Simulation summary

Q: What does r²SCAN+rVV10 give for orthorhombic KNbO₃ (100) on top of cubic BaSnO₃ (100)?
A: The ideal work of separation is 1.18 J m⁻², the shortest film–substrate distance is 2.07 Å and the interfacial dipole energy is -2.23 eV.

Q: What does r²SCAN+rVV10 give for trigonal Sb₂Te (0001) on top of orthorhombic Ca₃SiO (110) (remark: this method failed a lab check: work of separation)?
A: The ideal work of separation is 1.19 J m⁻².

Task: estimate the r²SCAN+rVV10 result for P63/mmc InSe(0001) on P3121 BaZnO2(10-10).
Answer: ideal work of separation 0.36 J m⁻², shortest film–substrate distance 2.67 Å and interfacial dipole energy -0.21 eV

Q: What does r²SCAN+rVV10 give for cubic InP (111)B on top of rhombohedral Sb₂TeSe₂ (0001)?
A: The ideal work of separation is 0.426 J m⁻² and the shortest film–substrate distance is 3.19 Å.

Task: estimate the r²SCAN+rVV10 result for cubic LaCd (110) on top of orthorhombic CaZrO₃ (100) (remark: this method failed a lab check: work of separation).
Answer: ideal work of separation 1.56 J m⁻²

Task: estimate the r²SCAN+rVV10 result for orthorhombic PbZrO₃ (001) on top of tetragonal BaWO₄ (001).
Answer: ideal work of separation 1.34 J m⁻², shortest film–substrate distance 2.30 Å and interfacial dipole energy 0.54 eV

Task: estimate the r²SCAN+rVV10 result for cubic LaRu₂ (100) on top of cubic CaO (100) (remark: this method failed a lab check: work of separation).
Answer: ideal work of separation 1.14 J m⁻²

Q: What does r²SCAN+rVV10 give for tetragonal AgIn₅Se₈ (001) on top of cubic MgO (100)?
A: The ideal work of separation is 0.430 J m⁻², the shortest film–substrate distance is 2.36 Å and the interfacial dipole energy is 0.542 eV.

Q: What does r²SCAN+rVV10 give for cubic Ir (111) on top of hexagonal Ta₅N₆ (0001)?
A: The ideal work of separation is 3.70 J m⁻², the shortest film–substrate distance is 2.71 Å and the Φ(film) − Φ(substrate) is 1.65 eV.

Q: What does r²SCAN+rVV10 give for monoclinic Cu₆Sn₅ (001) on top of cubic CoSi₂ (110)?
A: The ideal work of separation is 2.36 J m⁻², the shortest film–substrate distance is 2.30 Å and the Φ(film) − Φ(substrate) is -0.525 eV.

Task: estimate the r²SCAN+rVV10 result for cubic Cu (110) on top of hexagonal ScTe (101̄0).
Answer: ideal work of separation 0.996 J m⁻², shortest film–substrate distance 2.50 Å and Φ(film) − Φ(substrate) 0.944 eV

Task: estimate the r²SCAN+rVV10 result for I41/amd Sn(100) on Pm-3m ScPt3(100), fit 3.
Answer: ideal work of separation 3.21 J m⁻², shortest film–substrate distance 2.66 Å and Φ(film) − Φ(substrate) -1.05 eV

Task: estimate the r²SCAN+rVV10 result for cubic Ca (100) on top of tetragonal RuO₂ (110).
Answer: ideal work of separation 3.50 J m⁻², shortest film–substrate distance 2.16 Å and Φ(film) − Φ(substrate) -2.64 eV

Q: What does r²SCAN+rVV10 give for Pmmn Cu3Sn(001) on Pm-3m SrMg(100), fit 2?
A: The ideal work of separation is 1.99 J m⁻², the shortest film–substrate distance is 2.58 Å and the Φ(film) − Φ(substrate) is 1.21 eV.

Q: What does r²SCAN+rVV10 give for I-42d CuAlSe2(110) on I-42d MgSiAs2(110)?
A: The work of separation W_sep is 0.73 J m⁻², the shortest cross-interface distance d_min is 2.24 Å and the dipole at the interface is 0.26 eV.

Q: What does r²SCAN+rVV10 give for monoclinic BiVO₄ (010) on top of orthorhombic AlInN₂ (010) [wurtzite (10-10)]?
A: The ideal work of separation is 1.76 J m⁻², the shortest film–substrate distance is 2.10 Å and the interfacial dipole energy is 1.61 eV.

Task: estimate the r²SCAN+rVV10 result for cubic TiW (100) [bcc (100)] on top of monoclinic NbSe₃ (001).
Answer: ideal work of separation 3.44 J m⁻², shortest film–substrate distance 2.49 Å and Φ(film) − Φ(substrate) -0.78 eV

Task: estimate the r²SCAN+rVV10 result for cubic CaF₂ (111) on top of cubic LuN (100).
Answer: ideal work of separation 0.949 J m⁻², shortest film–substrate distance 2.29 Å and interfacial dipole energy -0.488 eV

Task: estimate the r²SCAN+rVV10 result for hexagonal V₂AlC (0001) on top of monoclinic LaTaO₄ (001) (remark: this method failed a lab check: work of separation).
Answer: ideal work of separation 1.83 J m⁻²

Task: estimate the r²SCAN+rVV10 result for hexagonal MoTe₂ (0001) on top of cubic SrZrO₃ (100).
Answer: ideal work of separation 0.49 J m⁻², shortest film–substrate distance 3.26 Å and interfacial dipole energy 0.09 eV

Q: What does r²SCAN+rVV10 give for cubic Nb (110) on top of trigonal Si₃N₄ (101̄0) (remark: this method failed a lab check: work of separation)?
A: The ideal work of separation is 4.01 J m⁻².

Q: What does r²SCAN+rVV10 give for Pm-3n V3Sb(111) on P63/mmc Ru(0001)?
A: The ideal work of separation is 5.07 J m⁻², the shortest film–substrate distance is 2.35 Å and the Φ(film) − Φ(substrate) is -1.26 eV.

Q: What does r²SCAN+rVV10 give for tetragonal BiOBr (001) on top of tetragonal NdSF (001)?
A: The ideal work of separation is 0.582 J m⁻², the shortest film–substrate distance is 3.20 Å and the interfacial dipole energy is -0.497 eV.

Q: What does r²SCAN+rVV10 give for orthorhombic PrScO₃ (100) on top of orthorhombic YScO₃ (001)?
A: The ideal work of separation is 2.91 J m⁻², the shortest film–substrate distance is 2.04 Å and the interfacial dipole energy is 0.121 eV.